DFT results

Task: estimate the r2SCAN result for AuSbSn (space group F-43m).
Answer: unit cell volume 312.8 Å³ and number of atoms in the cell 12